Calculated properties

[r²SCAN and r²SCAN+rVV10] BiScTe3 (R3m): static permittivity = 34.3
[DFT (r2SCAN)] Ag2Sc2S3Se (C2): static permittivity = 8.9
[DFT (r2SCAN)] BaNb2O6 (C2221): static permittivity = 47.7 [measured: BaNb2O6 (orthorhombic): static permittivity = 30 (ceramic, microwave frequency)]
[DFT (r2SCAN)] strontium calcium sulfide (Sr3CaS4) (Pm-3m): static permittivity = 11.9
[r²SCAN+U and HSE06] Ba2Co2ClF7 (P21/m): static permittivity = 9.9
[r²SCAN and r²SCAN+rVV10] HfGe2F8 (C2/m): static permittivity = 59.3
[r²SCAN+U+rVV10 and HSE06] cesium vanadium iodide (CsVI3) (P63/mmc): static permittivity = 6.8
[DFT (r2SCAN)] BaZn2(BO3)2 (P212121): static permittivity = 11.2
[DFT (PBEsol)] CaPbTeO6 (P312): static permittivity = 11.2
[DFT (r2SCAN)] Y2BeO4 (Pnma): static permittivity = 13.0
[r²SCAN and HSE06] Cr2(CN2)3 (R-3c): static permittivity = 9.9
[DFT (PBEsol)] HgMoO4 (C2/c), +2.4% biaxial strain in the (100) plane: static permittivity = 12.2
[DFT (PBEsol)] InAl4N4As (I-4): static permittivity = 11.6
[DFT (r2SCAN)] gallium aluminum oxide (GaAlO3) (R32): static permittivity = 12.1
[DFT (PBEsol)] Mg5SeTe4 (I-4m2): static permittivity = 7.9
[DFT (r2SCAN)] Sr6CdZr(BO3)6 (R-3): static permittivity = 12.1